HSE06+D3(BJ) gives Zr2TiSnS2Se6 (Cm, no. 8) (SL with (m, n) = (1, 1)) a computed energy gap of 0.35 eV.
DFT (r2SCAN) gives WNi2Zn (P4/mmm, no. 123) a Drude plasma frequency of 5.51 eV, a Fermi-surface rms average of v_F of 4.74 ×10⁵ m/s, a product of electrical resistivity ρ and carrier mean free path λ of 8.53 ×10⁻¹⁶ Ω m², a lowest free-carrier plasma energy of 4.42 eV, a largest intraband plasma frequency of 5.98 eV and a resistivity × MFP along the best axis of 7.52 ×10⁻¹⁶ Ω m².
optB86b-vdW gives Ga9Sb2IO20F4 (C2/m, no. 12) a density of 5.97 g/cm³ and an energy above the lowest-energy combination of other phases of 9 meV atom⁻¹.
r²SCAN+rVV10 predicts that La6IrTe5 (C2/m, no. 12) has a DOS at E_F of 0.58 per eV per atom.
r²SCAN+SOC gives electrons in PdPt3Se8 (R-3m) (remark: The undoped crystal's own electrons and holes change the coefficient by 10 μV/K or more up to 10²⁰ per cm³ at 300 K, up to 10²⁰ at 600 K and up to 10²⁰ at 900 K, and the second set's often at heavier doping and lower temperature too. Those values hang on the overlap, and on giving electrons and holes the same relaxation time. r2SCAN can close a real gap. HSE06 gives these bands a gap of 0.06 eV) a peak thermoelectric power factor per relaxation time at room temperature of 4.9 ×10¹⁰ W/(m K² s), a peak thermoelectric power factor per relaxation time at 600 K of 15 ×10¹⁰ W/(m K² s) and a peak thermoelectric power factor per relaxation time at 900 K of 31 ×10¹⁰ W/(m K² s).
hybrid DFT (HSE06) gives CuPt-ordered In0.5Ga0.5As (R3m, no. 160) a computed energy gap of 0.48 eV. Experiment gives In0.5Ga0.5As (alloy, F-43m) a band gap of 0.72 eV (polycrystal, 300 K, direct, n = 5e16 to 2.5e18 cm-3, photoconductivity).
DFT (r2SCAN) predicts that Sr2Pt2Ga (Immm, no. 71) has a CIELAB lightness L* of 76, a CIE 1976 a* coordinate of -3, a b* (CIELAB color) of 7 and a CIELAB chroma C* of 8.
DFT (r2SCAN) gives Zr2AuC (P63/mmc, no. 194) a net magnetic moment μ of 0.00 μ_B/atom.
optPBE-vdW predicts that SrLa2S2F4 (I4/mmm, no. 139) has a lowest q = 0 optical phonon frequency ν_opt (minus sign if imaginary) of 70.61 cm-1.
DFT (r2SCAN) gives Na2AcLuTe4 (P2/m, no. 10) a lowest q = 0 optical phonon frequency ν_opt (minus sign if imaginary) of 41.62 cm-1.
DFT (r2SCAN) gives Zr3Ga3Al (C2/m, no. 12) a bulk modulus B_0 of 120 GPa.
DFT (LDA) predicts that AgAuGa2Se4 (I-4, no. 82) (remark: doubtful: it includes the strain energy of another functional's geometry) has a heat of formation of -0.32 eV atom⁻¹.
r²SCAN+rVV10 gives the (101) surface of Ba2SiS4 (Pnma) (ending in 2 S over Ba and S, from the bulk band edges) a surface electron affinity χ of 1.68 eV.
DFT (r2SCAN) predicts that a Cd atom occupying a Cu lattice site (Cd_Cu) in cubic Cu3N (substitution level 1/24) has a unit-cell parameter a of 3.792 Å, a mean distance between the dopant and its 2 nearest neighbours of 2.640 Å and a lattice volume change on a per-atom basis of 0.189 %.
DFT (r2SCAN) gives the (110) surface of Ca5Au3 (I4/mcm, no. 140) (a half layer of Ca4Au2 termination above Au) a workfunction of 2.74 eV.
hybrid DFT (HSE06) predicts that Pb3SnSeTe3 (P4/mmm, no. 123) ((001) plane strained biaxially by +3%, remaining dimensions unchanged) has a computed lowest direct band-gap energy E_dir of 0.376 eV.
r²SCAN+rVV10+SOC gives the (100) surface of HfAg3 (P4/nmm, no. 129) (9.6 Å thick film) (remark: doubtful: it includes the strain energy of another functional's geometry) a surface energy γ of 1.73 J m⁻².
vdW-DF-cx predicts that a neutral Ag vacancy (V_Ag) in SrAg6F8 (R-3, no. 148) (30 atoms per supercell) has a total magnetization of the cell of 0.973 μB and a largest on-site spin moment of 0.162 μB.
DFT-PBEsol gives Rb2TaCl6 (Fm-3m, no. 225) a DOS near E_F (about ±0.2 eV) of 0.996 states/eV per atom, a VRH shear modulus G of 7.46 GPa, a Young's modulus E in the Hill approximation of 18.92 GPa, an elastic stiffness constant C11 of 20.88 GPa, an elastic stiffness constant C12 of 9.95 GPa and an elastic stiffness constant C44 of 9.20 GPa.
DFT (r2SCAN) gives Pt (I4/mmm, no. 139) an average QTAIM charge of Pt of 0.00 e.
r²SCAN+rVV10 gives Ca2EuP2 (P-3m1, no. 164) a computed E_CBM − E_VBM in the gapped spin channel of 1.86 eV.
DFT (r2SCAN) gives ZrNbB4 (Immm, no. 71) an absorption cross section per particle volume (C_abs/V) for a small sphere immersed in water, 400 to 700 nm of 19 μm²/μm³ and an absorption cross section per particle volume (C_abs/V) for a small sphere immersed in water, 700 to 1350 nm of 5.0 μm²/μm³.
DFT (r2SCAN) gives Hf3NbZn2 (P4/mmm, no. 123) a Drude plasma frequency of 4.38 eV, a Fermi-surface rms average of v_F of 3.84 ×10⁵ m/s, a product of electrical resistivity ρ and carrier mean free path λ of 10.7 ×10⁻¹⁶ Ω m², a lowest free-carrier plasma energy of 2.20 eV, a largest intraband plasma frequency of 5.14 eV and a resistivity × MFP along the best axis of 7.98 ×10⁻¹⁶ Ω m².
hybrid DFT (HSE06) predicts that a N atom occupying a S lattice site (N_S) in AgZn2AlS4 (I-42m, no. 121) (remark: further charges may be stable) has a (+/0) thermodynamic transition level above the valence band edge of 0.42 eV, a donor ionization energy (+/0) of 2.67 eV, an acceptor ionization energy (0/-) of 0.66 eV and a (0/-) thermodynamic transition level below the conduction band edge of 2.43 eV.
r²SCAN with HSE06 band edges predicts that a Sb atom occupying a Ge lattice site (Sb_Ge) in AgGaGeS4 (I-4, no. 82) has a (+/0) thermodynamic transition level above the valence band edge of 1.41 eV, a donor ionization energy (+/0) of 1.66 eV, an acceptor ionization energy (0/-) of 1.66 eV and a (0/-) thermodynamic transition level below the conduction band edge of 1.42 eV.
r²SCAN+rVV10 gives LaAlTe2 (Pm, no. 6) (at a temperature of 600 K) a 3rd-order/2nd-order force ratio in percent for thermal displacements with classical statistics of 26, a four-phonon share of heat-carrying phonon scattering in per cent of 13 and a wave-like tunneling share of κ_L in percent of 3.
EAM (force field) gives FeCoPd6 (P4/mmm, no. 123) a VRH shear modulus G of 60.35 GPa, a Young's modulus E in the Hill approximation of 164.5 GPa, an elastic stiffness constant C11 of 247.7 GPa, an elastic stiffness constant C12 of 177.0 GPa, an elastic stiffness constant C13 of 177.2 GPa and an elastic stiffness constant C33 of 245.5 GPa.
r²SCAN+D3(BJ) gives a neutral Ta vacancy (V_Ta) (site 2 of 2) in Ta2MoAlN2 (P4/nmm, no. 129) (supercell size: 48 atoms, reference: pure elements) (remark: doubtful) an energy of formation of 0.13 eV.
HSE06+SOC predicts that p-type carriers in Y4Zr3O12 (P-1, no. 2) has a thermoelectric power (TEP) at 900 K with doping of 1e+18 per cubic centimetre of 850 μV/K, a thermoelectric power (TEP) at 900 K with doping of 1e+19 per cubic centimetre of 651 μV/K, a thermoelectric power (TEP) at 900 K with doping of 1e+20 per cubic centimetre of 453 μV/K and a thermoelectric power (TEP) at 900 K with doping of 1e+21 per cubic centimetre of 256 μV/K.
DFT (r2SCAN) gives Zr5Mn4Ir (P4/mmm, no. 123) an Im ε_inter at ħω = 0.5 eV of 64, an Im ε_inter at ħω = 0.75 eV of 43, an Im ε_inter at ħω = 1 eV of 34, an Im ε_inter at ħω = 1.25 eV of 31, an Im ε_inter at ħω = 1.5 eV of 35 and an Im ε_inter at ħω = 2 eV of 30.
DFT (r2SCAN) gives MoO3 (Pna21, no. 33) (at a temperature of 600 K) a lattice contribution to the thermal conductivity of 2.9 W/mK, a κ_L (isotopically pure) of 2.9 W/mK, a κ_L at 100 nm grain size of 2.8 W/mK, a thermal diffusivity α (lattice only) of 1.1 mm²/s, a volumetric heat capacity at constant volume of 2.75 MJ/(m³ K) and a C_v-weighted anharmonic phonon linewidth as % of frequency of 5.0.
DFT (r2SCAN) gives Li6Hf2ZrN6 (P-31m, no. 162) a modulus of the hafnium nuclear quadrupole coupling e²Qq/h of 453 MHz, a Hf NQR frequency ν_NQR (highest line) of 97.2 MHz, an EFG V_zz (Zr) of 2.81 ×10²¹ V/m², an EFG asymmetry parameter η at the Zr site of 0.00, a modulus of the zirconium nuclear quadrupole coupling e²Qq/h of 12.0 MHz and a Zr NQR frequency ν_NQR (highest line) of 3.59 MHz.